Simulation summary

1. chalcopyrite CdSb2Si, Pm substituting for Cd (Pm_Cd), growth conditions giving the lowest defect formation energy: r2SCAN+rVV10 with HSE06 band edges (remark: further charges may be stable) formation energy with Fermi level at valence band top (charge +1) 1.91 eV, formation energy with Fermi level at valence band top (charge 0) 2.70 eV, formation energy with Fermi level at valence band top (charge -1) 3.46 eV, formation energy with Fermi level at valence band top (charge -2) 4.54 eV, formation energy with Fermi level at valence band top (charge -3) 5.71 eV
2. Sr2TeF2 (I4/mmm), interstitial F, in the growth that favours it most: r2SCAN with HSE06 band edges formation energy with Fermi level at valence band top (charge +1) 1.33 eV, formation energy with Fermi level at valence band top (charge 0) 1.49 eV, formation energy with Fermi level at valence band top (charge -1) 2.24 eV
3. RhSSn (P21/c), O substituting for S (O_S), growth conditions giving the lowest defect formation energy: r2SCAN with HSE06 band edges formation energy with Fermi level at valence band top (charge 0) 2.06 eV, formation energy with Fermi level at valence band top (charge -2) 3.28 eV
4. BiSb3Te6 (Cm), Te on Bi's site, in the growth that favours it most: r2SCAN+rVV10 with HSE06 band edges formation energy with Fermi level at valence band top (charge +1) 0.36 eV, formation energy with Fermi level at valence band top (charge 0) 0.78 eV, formation energy with Fermi level at valence band top (charge -1) 1.38 eV, formation energy with Fermi level at valence band top (charge -2) 2.04 eV, formation energy with Fermi level at valence band top (charge -3) 2.69 eV
5. Bi4CaO9 (P2/c), H interstitial (H_i), chemical potential limit: equilibrium with host decomposition phases: r2SCAN with HSE06 band edges (remark: further charges may be stable) formation energy with Fermi level at valence band top (charge +1) -0.98 eV, formation energy with Fermi level at valence band top (charge -1) 1.90 eV
6. Cd3MgTe4 (Amm2), In substituting for Cd (In_Cd), Wyckoff position 2a at (0, 0, 0.5), chemical potentials most favourable to the defect: r2SCAN+rVV10 with HSE06 band edges (remark: further charges may be stable) formation energy with Fermi level at valence band top (charge +1) -0.91 eV, formation energy with Fermi level at valence band top (charge -1) 2.84 eV
7. BaTe (barium monotelluride) (P63/mmc), K substituting for Ba (K_Ba), growth conditions giving the lowest defect formation energy: r2SCAN+rVV10 with HSE06 band edges (remark: further charges may be stable) formation energy with Fermi level at valence band top (charge +1) 1.00 eV, formation energy with Fermi level at valence band top (charge 0) 0.79 eV, formation energy with Fermi level at valence band top (charge -1) 0.89 eV
8. K3MnCrO8 (R3m), interstitial O, in equilibrium with the phases into which the crystal would decompose: r2SCAN with HSE06 band edges formation energy with Fermi level at valence band top (charge +2) 0.31 eV, formation energy with Fermi level at valence band top (charge +1) 0.17 eV, formation energy with Fermi level at valence band top (charge 0) 1.06 eV, formation energy with Fermi level at valence band top (charge -1) 3.73 eV
9. Ca4GeN4 (P21/c), Ca vacancy (V_Ca), Wyck. 4e, frac. coords 0.35 0.66 0.23, defect's lowest-energy growth limit: r2SCAN with HSE06 band edges formation energy with Fermi level at valence band top (charge +1) 3.02 eV, formation energy with Fermi level at valence band top (charge -1) 5.02 eV, formation energy with Fermi level at valence band top (charge -2) 6.18 eV
10. Mg2SeTe (P3m1), Mn substituting for Mg (Mn_Mg), 1b site (1/3, 2/3, 0.46), under the growth conditions most favorable for the defect: r2SCAN+rVV10 with HSE06 band edges formation energy with Fermi level at valence band top (charge -1) 3.38 eV
11. cristobalite-type boron arsenate, C substituting for O (C_O), growth conditions giving the lowest defect formation energy: r2SCAN with HSE06 band edges (remark: further charges may be stable) formation energy with Fermi level at valence band top (charge +1) 3.72 eV, formation energy with Fermi level at valence band top (charge 0) 6.29 eV, formation energy with Fermi level at valence band top (charge -1) 11.48 eV
12. K-phase NO2SiY (C2/c), C substituting for N (C_N), Wyckoff site 8f, x = 0.04, y = 0.05, z = 0.87, optimal growth conditions for forming this defect: r2SCAN with HSE06 band edges (remark: By its imaginary polar vibration the perfect crystal would distort at 0 K, and these numbers are for the undistorted form) formation energy with Fermi level at valence band top (charge 0) 2.92 eV, formation energy with Fermi level at valence band top (charge -1) 5.32 eV